Simulation summary

| formula | symmetry | theory | static dielectric constant ε$_{0}$ |
|---|---|---|---|
| HgZnTe2 | P-4m2 | r2SCAN and r2SCAN+rVV10 | 16.2 |